Computed values

1. tetragonal Co2HfSi2 (P4/nmm, tetragonal): DFT-r2SCAN total magnetic moment per formula unit 0.00 μB
2. tetragonal TiCaLi2O4 (I-42m, tetragonal): DFT-r2SCAN total magnetic moment per formula unit 0.00 μB